DFT results

PBEsol+DMFT run on TiTa2C2 (space group Immm), keeping the HfTa2C2 lattice finished: maximum PM-phase persistent d-shell moment = 0.053 μB, highest instantaneous on-site magnetic moment of the d electrons = 1.564 μB, effective mass enhancement = 1.057
DFT-PBEsol run on ordered SnS0.25Te0.75 (space group R-3m), uniaxially strained by +1% along [11-20] finished: lowest optical-branch frequency at the BZ center (negative for an imaginary mode) = -29.97 1/cm
r²SCAN+SOC run on mercury telluride (space group F-43m), -1.5% (001) biaxial strain finished: E_strain = 1.906 meV atom⁻¹, half-trace of the in-plane stress tensor (compression negative) = -0.584 GPa
DFT-r2SCAN run on SrLaZnGa (space group F-43m) finished: La–Zn nearest-neighbor distance = 3.31 Å, Sr–Ga nearest-neighbor distance = 3.31 Å, Sr–Zn nearest-neighbor distance = 3.31 Å
DFT-r2SCAN run on CaAgAuGa2 (space group Imm2) finished: electron occupation of the 4d subshell per silver atom = 9.8, normalized first moment of the occupied Ag 4d projected density of states about EF = -5.17 eV, electron occupation of the 5d subshell per gold atom = 9.7, normalized first moment of the occupied Au 5d projected density of states about EF = -4.97 eV, electron occupation of the 4s subshell per gallium atom = 1.3, normalized first moment of the occupied Ga 4s projected density of states about EF = -6.48 eV
r²SCAN0 run on BiTeF (space group P3m1) finished: calculated band gap = 2.41 eV
r²SCAN+U run on Ti15TaO32 (space group P-4m2) finished: ρλ product along the least favorable axis = 462 ×10⁻¹⁶ Ω m²
DFT-r2SCAN run on BaCa2YPd (space group P4/mmm) finished: spectral width of the indefinite-permittivity range = 0.00 eV, mean ε2 over 800–2500 nm (interband only, no Drude term) = 31
DFT-r2SCAN run on Cm(IO3)3 (space group P21/c) finished: Cm 6d orbital occupancy per atom = 1.2, ε_6d − E_VBM (Cm, occupied states) = -3.66 eV, Cm 5f orbital occupancy per atom = 7.1, ε_5f − E_VBM (Cm, occupied states) = -0.46 eV, electron occupation of the 5p subshell per iodine atom = 2.2, barycentre of the filled part of the I 5p band referenced to the valence band edge Ev = -5.27 eV
DFT-r2SCAN run on Ta4W (space group I4/m) finished: unscreened Drude plasma energy = 6.54 eV, minimum Drude plasma frequency over polarization directions = 6.02 eV, solar absorptivity of the opaque material = 36 %, visible light transmittance of a 10 nm film = 30 %, mean ε2 over 800–2500 nm (interband only, no Drude term) = 33
DFT-r2SCAN run on Pd6AuTe (space group Fm-3m) finished: incompressibility = 162 GPa
DFT-r2SCAN run on tetragonal CsN3 (space group I4/mcm) finished: one-dimensional r.m.s. amplitude of vibration of cesium atoms at 298 K = 0.181 Å, one-dimensional r.m.s. amplitude of vibration of nitrogen atoms at 298 K = 0.202 Å
DFT-r2SCAN run on PbUO2(SeO3)2 (space group Pmc21) finished: Vzz at the U nucleus = 80.3 ×10²¹ V/m², EFG asymmetry (U) = 0.28
DFT-r2SCAN run on Sr2Au4Sn3Sb (space group P-4m2) finished: Au–Sn nearest-neighbor distance = 2.67 Å, Au–Sb nearest-neighbor distance = 2.83 Å, Sr–Au nearest-neighbor distance = 3.57 Å
r²SCAN+rVV10 run on LaSbSe (space group P4/nmm) finished: volumetric mass density = 6.75 g cm⁻³
DFT-r2SCAN run on V3FePt12 (space group P4/mmm) finished: size of the spin moment per iron atom with spin-orbit interaction included = 3.60 μB, total spin moment (SOC included) = 8.98 μB per formula unit
r²SCAN+U run on CoPt2O6 (space group P-31m), at 300 K finished: median MFP of heat-carrying phonons = 54 nm, median phonon group velocity (heat-carrying modes) = 2.5 km/s, median lifetime of heat-carrying phonons = 23 ps
r²SCAN+rVV10 run on RbNaThBr6 (space group P-31c) finished: mean atomic volume = 38.4 Å³/atom
HSE06 with spin–orbit coupling run on Ba2PdH4 (space group Pnma), p-type carriers finished: 300 K Seebeck coefficient when doped to 1e+18 carriers per cubic centimeter = 640 uV/K, 300 K Seebeck coefficient when doped to 1e+19 carriers per cubic centimeter = 443 uV/K, 300 K Seebeck coefficient when doped to 1e+20 carriers per cubic centimeter = 254 uV/K, 300 K Seebeck coefficient when doped to 1e+21 carriers per cubic centimeter = 94 uV/K
DFT-r2SCAN run on NaSr3TaS6 (space group R-3c) finished: Vzz at the Na nucleus = -0.79 ×10²¹ V/m², EFG asymmetry (Na) = 0.00, size of the Na NMR quadrupolar coupling CQ = 1.98 MHz, maximum sodium nuclear quadrupole resonance (NQR) frequency = 0.988 MHz, Vzz at the Sr nucleus = -3.81 ×10²¹ V/m², EFG asymmetry (Sr) = 0.23
DFT-r2SCAN run on Ni2S (space group Cmc2_1) finished: volume-normalized absorption cross section of a small nanosphere in water (400–700 nm) = 15 μm²/μm³, volume-normalized absorption cross section of a small nanosphere in water (700–1350 nm) = 6.9 μm²/μm³
DFT-r2SCAN run on ZrAuInGa (space group Pmmm) finished: imaginary part of the interband dielectric function at 3 eV = 14, imaginary part of the interband dielectric function at 5 eV = 12
HSE06 with spin–orbit coupling run on ZnSiSb2 (space group I-42d) finished: Seebeck coefficient at zero doping and 600 K with 1/τ(E) ∝ DOS(E) = 577 uV/K, Seebeck coefficient at zero doping and 900 K with 1/τ(E) ∝ DOS(E) = 388 uV/K
r²SCAN+rVV10 run on ordered LaSb0.25As0.5P0.25 (space group P2/m) finished: volume-normalized absorption cross section of a small nanosphere in water (400–700 nm) = 10 μm²/μm³, volume-normalized absorption cross section of a small nanosphere in water (700–1350 nm) = 4.8 μm²/μm³